DFT results

wurtzite beryllium oxide (P6$_{3}$mc, #186), complex formed by a substitutional B impurity at the Be site and a Be monovacancy (BBe–VBe) / DFT-HSE06 / association energy (B$_{\mathrm{Be}}^{+}$ + V$_{\mathrm{Be}}^{+}$ ⇌ (B$_{\mathrm{Be}}$-V$_{\mathrm{Be}}$)$^{2+}$, energy cost of separating the pair) -0.28 eV / association energy (B$_{\mathrm{Be}}^{+}$ + V$_{\mathrm{Be}}^{0}$ ⇌ (B$_{\mathrm{Be}}$-V$_{\mathrm{Be}}$)$^{+}$, energy cost of separating the pair) 0.55 eV / association energy (B$_{\mathrm{Be}}^{+}$ + V$_{\mathrm{Be}}^{-}$ ⇌ (B$_{\mathrm{Be}}$-V$_{\mathrm{Be}}$)$^{0}$, energy cost of separating the pair) 1.13 eV / association energy (B$_{\mathrm{Be}}^{+}$ + V$_{\mathrm{Be}}^{2-}$ ⇌ (B$_{\mathrm{Be}}$-V$_{\mathrm{Be}}$)$^{-}$, energy cost of separating the pair) 1.64 eV / association energy (B$_{\mathrm{Be}}^{-}$ + V$_{\mathrm{Be}}^{2-}$ ⇌ (B$_{\mathrm{Be}}$-V$_{\mathrm{Be}}$)$^{3-}$, energy cost of separating the pair) -0.20 eV
Ca$_{4}$Ga$_{2}$N (I4$_{1}$/amd, #141) / DFT-r2SCAN / formation energy -0.69 eV per atom
CsRbV$_{2}$O$_{6}$ (C2/c, #15) / DFT-r2SCAN / hull distance 18 meV atom⁻¹ / energy of cohesion 5.31 eV per atom / calculated density 3.51 g cm⁻³
Y$_{4}$Pd$_{15}$Sn (P4/mmm, #123) / DFT-r2SCAN / number of 5p electrons per tin atom in filled states 2.3 / centroid of the occupied Sn 5p PDOS (E$_{F}$ = 0) -4.35 eV
Sr2Zn3 (Cmce) / DFT-r2SCAN / maximum ρλ over the transport axes 31.5 ×10⁻¹⁶ Ω m²
Ra$_{2}$MgWO$_{6}$ (Fm$\bar{3}$m, #225) / DFT-r2SCAN / formation energy -2.91 eV per atom
HfWCo$_{2}$Si$_{2}$ (P$\bar{4}$m2, #115) / DFT-r2SCAN / shear elastic modulus 116 GPa / modulus of elasticity in tension 292 GPa
Zr$_{7}$Ir$_{2}$Te$_{2}$ (Imm2, #44) / DFT-r2SCAN / DOS(E$_{F}$) 0.88 per eV per atom